First-principles data

crystal & space group & system & theory & remark & result & experiment \\
\hline
Sb4Se3S3 & Pmc21 & Se on Sb's site, site 2b at 0.5 0.21 0.62 & r²SCAN+rVV10 with HSE06 band edges & - & (1-/1+) defect level above the top of the valence band 0.78 eV; (1-/1+) defect level below the bottom of the conduction band 0.71 eV & - \\
Sr3SnHf2O9 & P4/mmm & at a pressure of 1.5 GPa & r²SCAN & - & theoretical direct gap E_g,dir 4.247 eV & - \\
ZrSi2O6 & C2/c & - & r²SCAN shifted to the HSE06 gap & - & lowest photon energy with direct absorption coefficient α_dir ≥ 1 μm⁻¹ 6.88 eV; theoretical offset of the absorption onset above the band gap 0.09 eV; lowest photon energy with direct absorption coefficient α_dir ≥ 10 μm⁻¹ 6.93 eV; linear absorption coefficient (direct transitions, 589 nm) 0.00 per μm; ideal solar cell efficiency for a 0.5 μm thick absorber with direct absorption only 0.0 % & - \\
NaCu2CmF8 & I422 & - & r²SCAN & - & electron band mass 3.20 mₑ & - \\
B1 AgF & - & based on the r2SCAN crystal structure & HISS & - & theoretical min. direct gap 4.06 eV & smallest direct gap = 4.63 eV (single crystal, direct transition at zone centre) \\
GeO2 & I-4m2 & at 600 K & r²SCAN & - & ω at 50% κ_ph accumulation 62 cm^-1 & - \\
MnHgSSe & P3m1 & - & MACE-MPA-0 (machine-learned potential) & not the ground state & C44 9.07 GPa; Poisson's ratio (Voigt–Reuss–Hill average) 0.389; polycrystalline longitudinal elastic wave velocity v_l 3.175 km/s; polycrystalline transverse sound velocity 1.352 km/s; Debye temperature derived from elastic moduli 152.2 K & - \\
TbRhGe & Pnma & - & r²SCAN & - & DOS at the Fermi level 0.42 per eV per atom & - \\